Computed values

1. Rb5TbO4 [Pmmn]: G0W0 with the Bethe-Salpeter equation (from r2SCAN) (remark: 4f levels left out) calculated optical band gap (G0W0-BSE) 3.16 eV, G0W0-BSE energy of the first direct exciton 3.16 eV, calculated exciton binding energy included in the optical gap 0.62 eV